First-principles data

Compound  Symmetry  Functional  Result
Ga2TeSe2  #109  r2SCANh  cell volume V 580.0 Å³; number of atoms in the cell 20
GeSb2Se2Te2  R-3m  MACE-MPA-0 (machine-learned potential)  unit cell volume (hexagonal axes, Z = 3) 582.7 Å³; volume per atom 27.75 Å³
Be2Zn2STe3  #160  PET-MAD-S 1.6 (machine-learned potential)  conventional cell volume (hexagonal axes) 558.5 Å³; number of formula units Z 3
AlFe2  #227  EAM (force field)  unit cell volume 329.3 Å³; number of atoms in the cell 24; volume per atom 13.72 Å³
HfTi3Ga4Sb4  #107  GGA-PBEsol  cell volume (24 atoms) 460.8 Å³
HfTeSe  #164  optB88-vdW  volume of the conventional unit cell (12 atoms) 339.9 Å³; volume per atom 28.32 Å³
Zr3NiRhPdAl3  #174  r²SCAN  unit cell volume (Z = 1) 152.0 Å³
PdPtSb  F-43m  mBEEF  unit cell volume 230.7 Å³; number of atoms in the cell 12
HfZr2MoN4  C2  MACE-MPA-0 (machine-learned potential)  volume of the unit cell (Z = 4) 374.1 Å³; volume per atom 11.69 Å³
Ag3ReBr8  #21  r2SCAN+rVV10  unit-cell volume (Z = 2) 670.1 Å³
Pt2NiGe  #69  LDA  volume of the conventional unit cell 430.2 Å³; number of atoms in the cell 32
Mg2TaN3  #36  HSEsol  unit-cell volume 310.6 Å³; number of formula units Z 4; volume per atom 12.94 Å³
RuSi2  #140  TM  unit-cell volume 166.0 Å³; number of formula units Z 4
W5Si2  P4/nmm  r²SCAN  volume of the unit cell 415.0 Å³; number of atoms in the cell 28
Ba2AgO2F  R-3m  GGA-PBEsol  unit cell volume (hexagonal axes, Z = 3) 396.3 Å³; volume per atom 22.02 Å³
Hf4CB3  #221  LDA  unit-cell volume 104.2 Å³; number of atoms in the cell 8